Task: estimate the r²SCAN result for BaSr3Au4 (space group Im-3m).
Answer: mean Bader basin volume V_Bader of Ba 25.8 Å^3, mean Bader basin volume V_Bader of Sr 19.9 Å^3 and mean Bader basin volume V_Bader of Au 35.9 Å^3